Q: What does HSE06 give for the (001) surface of Ag₂ZnAlF₇ (Imma) (F termination above 2 F, from the bulk band edges)?
A: The surface EA is 4.31 eV.